Calculated properties

| Crystal | Space group | System | Functional | a-axis lattice constant [Å] | c lattice constant [Å] | Average bond length at the dopant site (3 nearest neighbors) [Å] | Lattice volume change on a per-atom basis [%] |
|---|---|---|---|---|---|---|---|
| Ba5Nb4O15 | P-3m1 | In substituting for Nb (3-fold site), 1 in 4 | r²SCAN | 5.807 | 12.07 | 2.122 | 2.011 |